Calculated properties

TaAu₅ (C2/m, monoclinic) was studied in EAM (force field) (remark: doubtful: it relaxed to a cell whose proportions differ from the given one's by over 8%), where its volume of the conventional unit cell (12 atoms) equals 209.4 Å³.
Sr₃Ge₂N₂ (P2₁/m, monoclinic) was studied in r2SCAN, where its volume of the conventional unit cell equals 312.8 Å³, its number of atoms in the cell equals 14 and its volume per atom equals 22.34 Å³.
ZrPo₃Cl₆ (P2, monoclinic) was studied in HSE06+D3, where its volume of the conventional unit cell equals 300.1 Å³ and its number of atoms in the cell equals 10.
Within PET-MAD-S 1.6 (machine-learned potential), BaSrAuBi (F4̄3m, cubic) is found to have a volume of the conventional unit cell (Z = 4) of 547.3 Å³.